Task: estimate the r²SCAN result for PbFCl-type NdSeF.
Answer: vibrational contribution to the free energy at 50 K 32 meV atom⁻¹, vibrational contribution to the free energy at 100 K 28 meV atom⁻¹, vibrational contribution to the free energy at 200 K 10 meV atom⁻¹, vibrational contribution to the free energy at 298 K -18 meV atom⁻¹, vibrational contribution to the free energy at 600 K -150 meV atom⁻¹ and vibrational contribution to the free energy at 1000 K -383 meV atom⁻¹

Task: estimate the r²SCAN result for rhombohedral sodium strontium niobium oxide (NaSr<sub>3</sub>NbO<sub>6</sub>) (space group R-3c) (for T = 300 K).
Answer: frequency ω at which the normalized cumulative κ<sub>L</sub> reaches 50% 57 cm-1 and frequency ω at which the normalized cumulative κ<sub>L</sub> reaches 90% 164 cm-1

Q: What does r²SCAN+rVV10 with HSE06 band edges give for a selenium antisite on the silicon site in olivine-type Ca<sub>2</sub>SiSe<sub>4</sub> (remark: further charges may be stable)?
A: The zero-phonon energy for hole capture at a centre of charge -1 is 2.03 eV, the relaxation energy for hole capture in charge state -1 is 0.91 eV, the mean energy of the phonons coupled to hole capture by a centre of charge -1 is 16 meV, the lower bound on the HR factor for hole capture at charge -1 is 57.7, the classical activation barrier to radiationless hole capture at a centre of charge -1 is 0.34 eV and the peak photon energy emitted if hole capture by the -1 charge state is radiative is 1.12 eV.

Q: What does r²SCAN give for monoclinic hafnium zinc phosphide (Hf<sub>2</sub>ZnP) (space group P2<sub>1</sub>/m)?
A: The shear modulus of elasticity is 83.9 GPa, the Young's modulus E is 212 GPa, the lateral contraction ratio ν is 0.26, the mass density is 11.2 g cm⁻³, the modulus of hydrostatic compression is 146 GPa and the elastic anisotropy (universal index) is 0.95.

Task: estimate the r²SCAN+rVV10 result for P42/mnm SnO2(110) on Pnnm RuSb2(101).
Answer: ideal work of separation 1.61 J/m^2, shortest nearest-neighbor distance across the interface 2.05 Å and interface dipole potential step ΔV 1.11 eV

Task: estimate the the study of a defect in HSE06 (with r²SCAN+rVV10's lattice and size correction) result for an interstitial hydrogen atom in tetragonal lithium strontium nitride (LiSrN) (space group P4<sub>2</sub>/mmc).
Answer: formation energy of interstitial H⁺ at the valence band maximum (HSE06, relative to H<sub>2</sub> gas) -0.75 eV

Task: estimate the r²SCAN+rVV10 with HSE06 band edges result for MoGe<sub>2</sub> (101)/rhombohedral GeTe (11-20) (remark: this method failed a lab check: a barrier's change between two metals on one substrate).
Answer: barrier height Φ<sub>Bn</sub> 0.819 eV

Task: estimate the r²SCAN with HSE06's shift result for amorphous Ge55Zr28Si17 oxide (remark: a learned potential made the glass).
Answer: computed optical gap E<sub>opt</sub> from Tauc extrapolation 5.290 eV and refractive index at 633 nm 1.765

Q: What does HSE06 give for tetragonal calcium cobalt germanide (CaCo<sub>2</sub>Ge<sub>2</sub>) (space group I4/mmm) (remark: doubtful: it includes the strain energy of another functional's geometry)?
A: The heat of formation is -0.2 eV per atom.

Q: What does PBEsol give for BaLaTi2O5 (space group P4/mmm)?
A: The DOS within ~0.2 eV of E<sub>F</sub> is 0.372 states/eV per atom, the G<sub>VRH</sub> is 89.27 GPa, the Hill-averaged Young's modulus is 226.4 GPa, the C<sub>11</sub> is 338.1 GPa, the C<sub>12</sub> is 132.1 GPa and the C<sub>13</sub> is 90.38 GPa.

Task: estimate the r²SCAN result for orthorhombic intermetallic RhAu<sub>3</sub>Zn<sub>7</sub> (space group Cmcm).
Answer: optical absorption per unit volume of a small spherical particle in water between 400 and 700 nm 17 μm²/μm³ and optical absorption per unit volume of a small spherical particle in water between 700 and 1350 nm 2.9 μm²/μm³

Task: estimate the HSE06 result for the (110) surface of In3AlSb4 (space group I-42m) (ending in Sb over 2 In, from the bulk band edges).
Answer: surface ionization energy 4.9 eV

Task: estimate the HSE06+SOC result for electron transport in tetragonal silver mercury indium sulfide (AgHg<sub>2</sub>InS<sub>4</sub>) (space group I-42m).
Answer: Seebeck coefficient (1e+18 cm⁻³ doping, 300 K) -215 μV K⁻¹, Seebeck coefficient (1e+19 cm⁻³ doping, 300 K) -73 μV K⁻¹ and Seebeck coefficient (1e+20 cm⁻³ doping, 300 K) -22 μV K⁻¹

Task: estimate the r²SCAN with HSE06 band edges result for sulfur-site fluorine in orthorhombic CuAlSeS (space group I2<sub>1</sub>2<sub>1</sub>2<sub>1</sub>).
Answer: ε(+1/−1) − E<sub>v</sub> 1.94 eV and E<sub>c</sub> − ε(+1/−1) 0.69 eV

Q: What does r²SCAN+rVV10 give for cubic calcium yttrium selenide (Ca<sub>6</sub>YSe<sub>8</sub>) (space group Fm-3m)?
A: The CIELAB lightness is 44, the redness (a*) is -2, the b* coordinate in CIELAB colour space is -7 and the chroma C* is 7.

Task: estimate the HSE06 result for orthorhombic K<sub>2</sub>LiGeCl<sub>5</sub> (space group Cmc2<sub>1</sub>).
Answer: computed direct gap E<sub>g</sub>^dir 3.86 eV and computed band gap including spin-orbit coupling 3.85 eV

Q: What does r²SCAN+rVV10 shifted to the HSE06 gap give for monoclinic NbOIBr (space group C2)?
A: The index of refraction for 589 nm light polarized perpendicular to the bc-plane is 2.61, the index of refraction along b at a wavelength of 589 nm is 2.75 and the real part of the refractive index for E ∥ c at 589 nm is 3.59.

Q: What does LDA give for Mg2HgSeTe2 (space group Cm)?
A: The CBM effective mass is 0.10 m_0.

Q: What does r²SCAN give for the (100) tetragonal LiSrCuGeSe<sub>4</sub> surface (space group I-4)?
A: The surface ionization energy is 5.3 eV.

Q: What does r²SCAN give for orthorhombic intermetallic Ho<sub>2</sub>Ni<sub>2</sub>Pb (space group Cmmm)?
A: The n(Pb 6p) per atom summed over filled states is 2.9 and the mean energy of the filled lead 6p states measured from the Fermi level is -2.52 eV.

Q: What does r²SCAN give for orthorhombic intermetallic ZnGa<sub>2</sub>Al<sub>2</sub> (space group Ibam)?
A: The heat of formation is 0.1 eV per atom.

Task: estimate the r²SCAN result for tetragonal intermetallic Ca<sub>3</sub>LaIr (space group P4/mmm).
Answer: heat of formation -0.3 eV per atom

Q: What does r²SCAN give for BaSrHfZrO6 (space group P21)?
A: The shortest Hf–O distance is 2.06 Å, the shortest Zr–O distance is 2.07 Å, the shortest Sr–O distance is 2.57 Å and the shortest Ba–O distance is 2.72 Å.

Task: estimate the HSE06 result for tetragonal AgGa<sub>2</sub>AsS<sub>2</sub> (space group P-4m2).
Answer: computed bandgap energy 1.3 eV